{"formula": "Nb6OsPt", "sg": "Pm-3", "case": "189Os Mössbauer spectrum", "xc": "DFT (r2SCAN)", "isomer shift δ at the Os site referred to the iridium-189 source [mm/s]": -1.44, "Os Mössbauer quadrupole coupling constant e²qQ [mm/s]": 0.00}
{"formula": "ScWTcOs", "sg": "F-43m", "case": "189Os Mössbauer spectrum", "xc": "DFT (r2SCAN)", "isomer shift δ at the Os site referred to the iridium-189 source [mm/s]": -1.04, "Os Mössbauer quadrupole coupling constant e²qQ [mm/s]": 0.00}
{"formula": "Gd3Os2O10", "sg": "P-1", "case": "189Os Mössbauer spectrum", "xc": "DFT (r2SCAN)", "isomer shift δ at the Os site referred to the iridium-189 source [mm/s]": -0.86}